Simulation summary

Task: estimate the DFT-r2SCAN result for Y₂Cu₃Si (Pmm2, orthorhombic).
Answer: magnetic moment 0.00 μB per formula unit